Computed values

compound & space group & theory & mean interband ε″ (800–2500 nm) \\
\hline
Y2RuAuGa4 & Amm2 & DFT-r2SCAN & 29 \\
Sc3Hf5P8 & R-3m, No. 166 & DFT-r2SCAN & 9.2 \\
MnP-type RhSb & - & DFT-r2SCAN & 21 \\
Ba5Ga5Sn & P-6m2, No. 187 & DFT-r2SCAN & 20 \\
BaInGe2 & Pnma, No. 62 & DFT-r2SCAN & 25 \\
TiNiAg & I4mm, No. 107 & DFT-r2SCAN & 22 \\
Ba2Pd2Au & Immm, No. 71 & DFT-r2SCAN & 19 \\
C14 ZrAl2 & P63/mmc & DFT-r2SCAN & 40 \\
CaRh2GaP & I4mm, No. 107 & DFT-r2SCAN & 21 \\
Zr2IrGe2 & C2/m, No. 12 & DFT-r2SCAN & 28 \\
HfGe2 & P6222, No. 180 & DFT-r2SCAN & 33 \\
LaRu4P3 & P4/mmm & DFT-r2SCAN & 33 \\
WRh3 & Pmmn, No. 59 & DFT-r2SCAN & 54 \\
La3MgC4 & C2/m & DFT-r2SCAN & 24 \\
TaNbGaC & P63mc, No. 186 & DFT-r2SCAN & 24 \\
Mg6RhAu5 & Cmmm, No. 65 & DFT-r2SCAN & 35 \\